First-principles data

Calculations on mackinawite (iron(II) sulfide) (P4/nmm, tetragonal) with r²SCAN+rVV10 yield a unit cell volume (4 atoms) of 62.99 Å³.
With PBE, we obtain for YNaSe2 (Fd-3m, cubic) a conventional cell volume (Z = 16) of 1654 Å³.
With PBEsol, we obtain for Zn3Be2S3Te2 (R3m, rhombohedral) a volume of the conventional unit cell (hexagonal axes, 30 atoms) of 613.8 Å³ and a volume per atom of 20.46 Å³.
Calculations on ReMo2WS8 (Pmm2, orthorhombic) with PBE+D3(BJ) yield a cell volume of 206.6 Å³, a number of formula units Z of 1 and a volume per atom of 17.22 Å³.
Calculations on In5Ti2 (P4/mbm, tetragonal) with r2SCAN yield a cell volume V of 302.0 Å³ and a number of formula units Z of 2.
Calculations on NiCu (P-6m2) with PBE yield a cell volume V of 22.70 Å³ and a number of formula units Z of 1.
Calculations on orthorhombic SiSe2 (Ibam) with rVV10 yield a cell volume (12 atoms) of 338.6 Å³.
With PBEsol, we obtain for In2AuPt (P-3m1, trigonal) a unit cell volume of 83.88 Å³ and a number of atoms in the cell of 4.
With r2SCAN, we obtain for TaGe (P63/mmc, hexagonal) a unit cell volume (Z = 2) of 66.97 Å³.
Calculations on TaIrO4 (Fdd2, orthorhombic) with HSE06 yield a unit cell volume (Z = 24) of 1621 Å³ and a volume per atom of 11.26 Å³.
Calculations on HgCd2Mg2Te5 (Imm2, orthorhombic) with MACE-MPA-0 (machine-learned potential) yield a cell volume V of 720.6 Å³ and a number of formula units Z of 2.
Calculations on BiCsTe2 (R3m, rhombohedral) with LDA yield a conventional cell volume (hexagonal axes) of 462.9 Å³ and a number of atoms in the cell of 12.